Simulation summary

Within r2SCAN+rVV10, BAsTe<sub>3</sub> in Pc, no. 7 is found to have a conventional cell volume (10 atoms) of 327.4 Å³ and a volume per atom of 32.74 Å³.
Within PET-OMat-S (machine-learned potential), PdNi3Ti2Si2 in Pmm2 is found to have a unit cell volume (Z = 1) of 102.9 Å³.
WRuPtPd in Pmmm, no. 47 was studied in TM, where its cell volume equals 58.46 Å³ and its number of atoms in the cell equals 4.
Within SevenNet-l3i5 (machine-learned potential), NbZrTi<sub>2</sub>O<sub>8</sub> in P422, no. 89 is found to have a volume of the unit cell of 127.4 Å³, a number of atoms in the cell of 12 and a volume per atom of 10.62 Å³.